Calculated properties

DD-PBE0 predicts that ordered Mg0.5Cd0.5O (space group R-3m) (+1% (0001) biaxial strain) has a calculated E_gap of 3.13 eV. DFT-HSE06 gives Eu2GdUO6 (space group Fm-3m) a calculated minimum direct band gap of 3.00 eV.